{"compound": "CaSc3Ru2", "space_group": "P4/mmm", "method": "r2SCAN meta-GGA", "reflectance at 450 nm [%]": 39, "reflectance at 550 nm [%]": 47, "reflectance at 633 nm [%]": 51, "reflectance at 650 nm [%]": 53}
{"compound": "amorphous W68Al14B12Zr6", "method": "r2SCAN meta-GGA", "remark": "a learned potential made the glass; this method failed its lab check", "combined electronic and vibrational thermal conductivity at 100 K [W m⁻¹ K⁻¹]": 1.82, "combined electronic and vibrational thermal conductivity at 150 K [W m⁻¹ K⁻¹]": 2.55, "combined electronic and vibrational thermal conductivity at 200 K [W m⁻¹ K⁻¹]": 3.25, "combined electronic and vibrational thermal conductivity at 250 K [W m⁻¹ K⁻¹]": 3.96, "combined electronic and vibrational thermal conductivity at 400 K [W m⁻¹ K⁻¹]": 6.15, "combined electronic and vibrational thermal conductivity at 500 K [W m⁻¹ K⁻¹]": 7.64}
{"compound": "Pm-3m CoAl(110)/Pnma CaSnO3(001) interface", "method": "r2SCAN+rVV10", "remark": "this method failed a lab check: work of separation", "work of separation W_sep [J/m^2]": 2.27}
{"compound": "GeSe", "space_group": "I4/m", "method": "r2SCAN+rVV10", "hole effective mass mh* in the (001) plane [m0]": 0.68, "hole effective mass along the c axis [m0]": 3.2}